Compound & Symmetry & Method & Result \\
\hline
SnSi9 & I-4 & PBEsol & unit cell volume 425.1 Å³; number of atoms in the cell 20; volume per atom 21.25 Å³ \\
NiCaC2 & Amm2 & vdW-DF3-opt1 & conventional cell volume 97.76 Å³; number of atoms in the cell 8; volume per atom 12.22 Å³ \\